Simulation summary

compound & symmetry & case & method & remark & result & measured \\
\hline
Co$_5$RhO$_8$ & R-3m & - & r2SCAN+U & - & V/N 10 Å3/atom & - \\
Co$_9$Si$_4$B$_2$(110) slab & I-42m & outermost layer a half-occupied layer of CoSi$_2$, subsurface 2 Co & DFT (r2SCAN) & - & work function 5.0 eV & - \\
MnFe$_4$Co$_2$Al & Pmma & - & DFT (r2SCAN) & - & net magnetic moment μ 0.0 μB/atom & - \\
Rb2GeBr2I2 & I4/mmm & - & DFT (LDA) & - & V/N 36 Å3/atom & - \\
BaLaMnO$_4$ & Pnma & - & hybrid DFT (HSE06) & - & calculated band gap E$_g$ 3.4 eV & - \\
Na$_2$OsF$_6$ & P-31m & - & DFT (r2SCAN) & - & principal EFG component V$_{zz}$ at the Na site 0.065 ×10²¹ V/m²; η$_Q$(Na) 0.00; abs(C$_Q$) for Na 0.162 MHz; Na NQR frequency ν$_{NQR}$ (highest line) 0.081 MHz; principal EFG component V$_{zz}$ at the F site 14.2 ×10²¹ V/m²; η$_Q$(F) 0.36 & - \\
HNiS2 & Pmn21 & - & MACE-MPA-0 (machine-learned potential) & doubtful: it includes the strain energy of another functional's geometry & formation enthalpy -0.2 eV per atom & - \\
Ca$_3$La$_3$Ni$_4$ & Amm2 & - & DFT (r2SCAN) & - & ε$_2$ at 3 eV excluding the intraband (Drude) term 11; ε$_2$ at 5 eV excluding the intraband (Drude) term 3.4 & - \\
CsSmO2 & No. 194 & T/K = 600 & DFT (r2SCAN) & - & upper cut-off frequency enclosing 50% of the integrated spectral thermal conductivity κ(ω) for 100 nm grains 78 cm^-1; upper cut-off frequency enclosing 90% of the integrated spectral thermal conductivity κ(ω) for 100 nm grains 162 cm^-1 & - \\
CaScPd$_2$As$_2$ & P6$_3$/mmc & - & DFT (r2SCAN) & - & minimum palladium–arsenic bond distance d$_{min}$ 2.51 angstrom; minimum scandium–palladium bond distance d$_{min}$ 2.83 angstrom; minimum calcium–arsenic bond distance d$_{min}$ 3.13 angstrom & - \\
beta-titanium trichloride & - & - & r2SCAN+U+rVV10 & - & hull distance 32 meV/atom; density 2.62 g/cm3 & TiCl3 (hexagonal): density 2.64 g/cm³ (298 K) \\
C$_8$H$_{12}$O$_4$ & P-1 & - & HSE06+D3 & doubtful & CBM effective mass 4.19 m_0 & - \\
PtIn$_6$Ge$_2$O$_9$ & Fm-3m & interstitial O & hybrid DFT (HSE06) & - & (0/−1) CTL above the VBM 1.60 eV; (0/−1) CTL below the CBM 0.95 eV & - \\
La$_3$Bi$_5$O$_{12}$ & I-43m & at 600 K & DFT (r2SCAN) & - & median free path ℓ of the phonons that carry heat 29 nm; median heat-carrier speed 2.1 km s⁻¹; median phonon lifetime (heat-carrying modes) 10 ps & - \\
BaHfSe$_3$ & C222$_1$ & - & r2SCAN+rVV10 & - & 450 nm reflectance 34 %; 550 nm reflectance 27 %; 633 nm reflectance 24 %; 650 nm reflectance 23 % & - \\
NaBa2CeF8 & I-4m2 & - & r2SCAN+U & - & average Bader charge of Na 0.93 e; average Bader charge of Ba 1.71 e; average Bader charge of Ce 2.35 e; average Bader charge of F -0.84 e & - \\
C$_3$H$_5$N$_5$O & P2$_1$/c & - & r2SCAN+rVV10 shifted to the HSE06 gap & - & refractive index n (λ → ∞) 1.74; high-frequency dielectric constant ε$_∞$ 3.04; refractive index at 589 nm 1.78; long-wavelength refractive-index anisotropy 0.515; Δn at 589 nm 0.564; Abbe number (ν$_d$) 30 & - \\
ordered Cd$_{0.6}$Hg$_{0.4}$Se & I-4m2 & +2% uniaxial strain along [100] & MS1 & - & energy relative to the unstrained structure 1.236 meV/atom; uniaxial stress σ (positive in tension) 0.882 GPa & - \\
YAuZn$_4$ & P-6m2 & - & DFT (r2SCAN) & - & N(E$_F$) 0.33 per eV per atom & - \\
KZn2(BO3)Cl2 & No. 155 & aluminum-for-zinc substitution (Al_{Zn}), Δμ at the growth limit of lowest defect ΔH_f & r2SCAN with HSE06 band edges & further charges may be stable & E$_{form}$ (E$_F$ at midgap) 0.39 eV & - \\
HfS2 & R-3m & interstitial Li, in the growth that favours it most & r2SCAN+rVV10 with HSE06 band edges & - & E$_{form}$ (E$_F$ at midgap) -0.88 eV & - \\
Ag2GeTe2Se & Cmc21 & (100) surface, ending in Te over Ag & r2SCAN+rVV10 & - & outward displacement of the outermost Te atoms relative to the slab centre 0.04 angstrom & - \\
NaBiCoCl$_6$ & P-31c & - & r2SCAN+U+rVV10 & - & V/N 25 Å3/atom & - \\
ZrTi$_2$O$_6$ & Cm & - & DFT (r2SCAN) & signs depend on the cell's orientation & piezoelectric charge constant (d$_{31}$) -1.5 pC/N; piezoelectric charge constant (d$_{32}$) 1.5 pC/N; piezoelectric charge constant (d$_{33}$) 4.9 pC/N; piezoelectric charge constant (d$_{35}$) 9.4 pC/N & - \\